First-principles data

GGA-PBE predicts that FeZn5O6 in Cm (remark: another spin order may be lower) has a magnetic moment per formula unit of 4.24 μB.
r²SCAN predicts that Fe3Ru in Fm-3m has a magnetic moment of 9.27 μB per formula unit.
r²SCAN+U gives ZrTaVO6 in P42nm a net moment of 0.00 μB/formula unit.
GGA-PBE gives Ce2OsIr3 in P63/mmc a total magnetic moment of 0.00 μB per formula unit.
r²SCAN predicts that Nd4HgS2 in Cmcm (remark: 4f moments left out; the magnetic order is undecided) has a magnetic moment of 0.85 μB per formula unit.
r²SCAN gives Sc5As2Se in Pnma a net magnetic moment per formula unit of 0.00 μB.
r²SCAN gives Ti2TaN2 in R-3m a total spin moment of 0.00 μB/formula unit.
GGA-PBE gives Mg2Fe2AuGa7 in C2/c a net magnetic moment per formula unit of 0.00 μB.
r²SCAN gives YCo4Ga in P-6m2 a magnetic moment of 5.65 μB per formula unit.
r²SCAN+U gives Mn(NO3)2 in Pa-3 a net magnetic moment of 0.00 μB/formula unit.
r²SCAN+D3 gives Rb2Zn4As3H in P-3m1 a magnetic moment of 0.00 μB per formula unit.
r²SCAN predicts that TiMn2Pt9 in P4/mmm has a magnetic moment of 9.39 μB per formula unit.
LDA+U predicts that FeAuF6 in R-3 has a net moment of 3.00 μB/formula unit.
SOGGA predicts that MnCoNi10 in C2/m (remark: another spin order may be lower) has a total spin moment of 10.90 μB/formula unit.
HSE06 gives half-Heusler LiMgSb a total spin moment per formula unit of 0.00 μB.
r²SCAN+U+rVV10 predicts that NiSn2O5 in P21/c has a net moment per formula unit of 0.00 μB.